Computed values

1. In2Ga3N5 (R3m): LDA unit cell volume (hexagonal axes) 384.2 Å³, number of formula units Z 3, volume per atom 12.81 Å³
2. Cd2Zn2SeS3 (C2): r2SCAN+rVV10 unit cell volume (16 atoms) 363.8 Å³, volume per atom 22.74 Å³
3. Pb2Ti2O5 (Pmmm): PBEsol unit cell volume 119.8 Å³, number of formula units Z 1, volume per atom 13.31 Å³
4. W2S3Se (P2/m): MACE-MPA-0+D3(BJ) (machine-learned potential) unit cell volume (12 atoms) 221.3 Å³
5. PbSiGe2 (P3m1): optB88-vdW unit cell volume (Z = 1) 109.8 Å³
6. Co2Pt2CuAl (P4mm): PBEsol unit cell volume 75.71 Å³, number of atoms in the cell 6
7. YZn3As3 (Ama2): r²SCAN unit cell volume (28 atoms) 594.4 Å³, volume per atom 21.23 Å³
8. RbGeCl2F (P21/m): r2SCAN+rVV10 unit cell volume 291.3 Å³, number of formula units Z 2
9. Zr3MoW2Si3 (Amm2): PET-OMat-S (machine-learned potential) unit cell volume (18 atoms) 304.3 Å³, volume per atom 16.90 Å³
10. KYCoO3 (Imm2): PBEsol unit cell volume (12 atoms) 151.9 Å³
11. GaTi2Nb3O13 (P2/m): r²SCAN unit cell volume (38 atoms) 488.3 Å³, volume per atom 12.85 Å³
12. GeTiO3 (R-3): PBEsol unit cell volume (hexagonal axes, 30 atoms) 420.0 Å³
13. Nb3N2 (R-3c): HSE06 unit cell volume (hexagonal axes, Z = 6) 366.0 Å³
14. NbV2O6 (P1): r2SCAN+U unit cell volume 103.0 Å³, number of atoms in the cell 9, volume per atom 11.45 Å³
15. AlGa2P3Ge3S3 (P31m): rVV10 unit cell volume 271.5 Å³, number of atoms in the cell 12, volume per atom 22.63 Å³
16. CoPd5 (Cmmm): PBEsol unit cell volume 168.2 Å³, number of atoms in the cell 12